{"compound": "CaScRuH6", "space_group": "F-43m", "method": "r2SCAN", "magnetic moment [μB per formula unit]": 0.60}
{"compound": "trigonal TiW₃Re₂", "space_group": "P-3m1", "method": "r2SCAN", "total magnetic moment [μB/formula unit]": 0.00}
{"compound": "alpha-quartz-type BPO₄", "method": "r2SCAN", "magnetic moment per formula unit [μB]": 0.00}
{"compound": "hexagonal Fe₂P", "method": "PBEsol", "net moment [μB/formula unit]": 2.91}
{"compound": "YTa4B4", "space_group": "Immm", "method": "PBE", "net magnetic moment [μB per formula unit]": 0.00}
{"compound": "rhombohedral CaHgF₆", "space_group": "R-3", "method": "r2SCAN", "net magnetic moment [μB per formula unit]": 2.0}
{"compound": "tetragonal SrCuSF", "space_group": "P4/nmm", "method": "r²SCAN+rVV10", "magnetic moment [μB per formula unit]": 0.00}
{"compound": "Ni2Pt", "space_group": "P-3m1", "method": "SOGGA11", "remark": "another spin order may be lower", "magnetic moment [μB/formula unit]": 1.68}